First-principles data

| Formula | Symmetry | System | Method | Remark | Result |
|---|---|---|---|---|---|
| C14H13IN2O3 | No. 2 | - | r²SCAN+rVV10 | - | volume 10.1 Å³/atom |
| Rh5Hf4Ca | No. 123 | - | DFT (r2SCAN) | - | average net Bader charge per Ca atom 1.31 e; average net Bader charge per Hf atom 1.65 e; average net Bader charge per Rh atom -1.58 e |
| CuMgSi | No. 44 | - | DFT (r2SCAN) | - | volume-normalized absorption cross section of a small nanosphere in water (400–700 nm) 9.5 μm²/μm³; volume-normalized absorption cross section of a small nanosphere in water (700–1350 nm) 7.0 μm²/μm³ |
| ScRb2Si4O10F | No. 11 | - | DFT (r2SCAN) | - | VB1–VB2 splitting 0.00 eV |
| ordered ZnSe0.75S0.25 | No. 31 | - | Meep, on r²SCAN+rVV10 with the gap of HSE06 | - | wire grid polarizer contrast ratio at 248 nm 21.4 dB; wire-grid polarizer transmittance at 248 nm 33 % |
| BaSeS2 | No. 113 | electron transport | r²SCAN+SOC | - | S at carrier concentration 1e+18 cm⁻³ and T = 900 K -663 uV/K; S at carrier concentration 1e+19 cm⁻³ and T = 900 K -466 uV/K; S at carrier concentration 1e+20 cm⁻³ and T = 900 K -279 uV/K; S at carrier concentration 1e+21 cm⁻³ and T = 900 K -138 uV/K |
| VTaSi | No. 129 | - | DFT (r2SCAN) | elastically unstable | elastic constant C11 255 GPa; elastic constant C12 260 GPa; elastic constant C13 122 GPa; elastic constant C33 438 GPa; elastic constant C44 128 GPa; elastic constant C66 209 GPa |
| Pd3Li2Ge | No. 164 | - | DFT (r2SCAN) | - | reflectivity at 450 nm 49 %; reflectivity at 550 nm 55 %; reflectivity at 633 nm 63 %; reflectivity at 650 nm 64 % |
| Al2Ca3Ge3O12 | No. 230 | - | DFT (r2SCAN) | - | linear pressure coefficient of Eg 46.7 meV/GPa; theoretical change in band gap per unit volumetric strain -7.23 eV; theoretical logarithmic volume derivative of the minimum direct bandgap -7.23 eV; B 155 GPa |
| Ta2MnCa2O8 | No. 15 | - | r²SCAN+U | - | bulk modulus B0 118 GPa |
| SrSbH | No. 160 | - | DFT-PBEsol | - | lowest q = 0 optical phonon frequency ν_opt (minus sign if imaginary) 107.8 cm^-1 |
| Ga2Te3 | No. 9 | - | DFT-PBEsol | - | maximum thickness-shear electromechanical coupling coefficient k² 0.6 %; largest thin-film transverse piezoelectric coefficient e31,f 0.16 C/m2; max. harvester FoM e31,f²/ε 0.2 GPa |
| MgZnO (63.1% Mg) | No. 225 | disordered solid solution | hybrid DFT (HSE06) | - | theoretical band gap 4.54 eV |
| La3Ga5SnO14 | P321 | Mg on Ga's site, site 3f at 0.76 0 0.5 | r²SCAN with HSE06 band edges | By its imaginary polar vibration the perfect crystal would distort at 0 K, and these numbers are for the undistorted form | 0–0 transition energy for electron capture starting from charge state 0 4.06 eV; structural relaxation energy after a defect of charge 0 captures an electron 1.10 eV; mean phonon energy ħω for electron capture at q = 0 51 meV; Huang–Rhys factor (lower bound) for electron capture in the 0 charge state 21.4; classical electron capture barrier ΔEb (initial charge 0) 2.00 eV; luminescence peak if a centre of charge 0 captures an electron radiatively 2.97 eV |
| SrB4S7 | No. 31 | - | DFT (r2SCAN) | - | root-mean-square displacement of sulfur atoms along a at 298 K 0.075 angstrom; root-mean-square displacement of sulfur atoms along b at 298 K 0.079 angstrom; √⟨u_c²⟩ of S at 298 K 0.076 angstrom |
| Ga2RhNiLa | No. 129 | - | DFT (r2SCAN) | metallic, and in good metals electrons carry most of the heat | Pugh's ductility index (B/G) 2.87; longitudinal wave velocity 4.56 km s⁻¹; shear wave velocity 2.22 km s⁻¹; mean acoustic wave velocity 2.50 km s⁻¹; Debye temperature 284 K; κph,min 0.73 W/m·K |